Simulation summary

Crystal  Space group  Method  Formation energy [eV/atom]
Sn2GeSi9  P3m1, #156  LAK  0.16
HfPd3Zn2  P4/mmm  DFT (PBEsol)  -0.60